Q: What does r2SCAN give for Rb2NaAl6F21 (C2)?
A: The spontaneous polarization is 3.6 μC/cm2, the upper bound on the polarization switching barrier is 1.7 meV atom⁻¹, the upper limit on the depth of the polar energy well is 1.7 meV atom⁻¹, the ideal polarisation reversal field (upper limit) is 9.3 MV/cm and the energy of the nonpolar reference structure relative to the polar phase is 1.7 meV atom⁻¹.

Q: What does r2SCAN+U give for orthorhombic Ba4CoTa10O30 (Imm2)?
A: The spontaneous polarization is 21.2 μC/cm2 and the upper bound on the polarization switching barrier is 6.5 meV atom⁻¹.

Q: What does r2SCAN+rVV10 give for orthorhombic BaSrZnAs2 (Cmc21)?
A: The spontaneous polarization is 10.8 μC/cm2, the upper bound on the polarization switching barrier is 41.3 meV atom⁻¹, the upper limit on the depth of the polar energy well is 41.3 meV atom⁻¹, the ideal polarisation reversal field (upper limit) is 29.5 MV/cm and the energy of the nonpolar reference structure relative to the polar phase is 41.3 meV atom⁻¹.